First-principles data

[r2SCAN meta-GGA] Pt6Rh5V (Immm, No. 71): mean spins with what they induce (V) = 0.51 μB
[HSE06+BSE] C14H12Cl6Si2 (P-1, No. 2): binding energy of the lowest direct exciton = 1.905 eV, energy of the lowest bright exciton = 4.327 eV, refractive index at 589 nm with excitons = 1.842
[r2SCAN meta-GGA] Y3Mg3PdCuZn (P-6): superconducting temperature at other mu star (0.10) = 0.91 K, superconducting temperature at other mu star (0.16) = 0.19 K
[MEAM (force field)] Ni3CoFe2 (Cmmm, No. 65): lowest optical phonon at the zone centre (negative if imaginary) = 168.9 cm⁻¹
[r2SCAN meta-GGA] V2TlSbO8 (Pnma, No. 62): mean Bader charge (Tl) = 0.87 e, mean Bader charge (V) = 2.29 e, mean Bader charge (Sb) = 3.19 e, mean Bader charge (O) = -1.08 e
[r2SCAN meta-GGA] Mg2SiO4 (I-42d, No. 122): mean Bader charge (Mg) = 1.76 e, mean Bader charge (Si) = 3.31 e, mean Bader charge (O) = -1.71 e
[PET-OMAD-S+D3(BJ) (machine-learned potential)] SnLa2MgO6 (R-3, No. 148): lowest optical phonon at the zone centre (negative if imaginary) = 82.22 cm⁻¹
[r2SCAN meta-GGA] (001) Dy2CuS2O14Te2 surface (P-1, No. 2), Dy-terminated, with O beneath: surface energy = 0.72 J/m²
[WC] Sn2InAu3 (P6/mmm, No. 191): calculated band gap = 0.00 eV
[r2SCAN meta-GGA] MnCaN3 (Cmcm, No. 63): mean spins with what they induce (Mn) = 1.3 μB
[HSE06 hybrid DFT] Pb3Sn2Se2Te3 (R3m, No. 160), -2.4% uniaxial strain along [1-100]: volume = 31.2 Å³ per atom
[r2SCAN+U] (110) CrLaSrO4 surface (I4mm, No. 107), terminated by half a layer of O, with SrLaCrO2 beneath: outer atoms move out from slab middle (O) = -0.28 Å